Simulation summary

When Li2Mo2O5(SeO3)2 (space group Pmn2_1) is calculated with r2SCAN+rVV10, the cohesion energy is 4.81 eV atom⁻¹.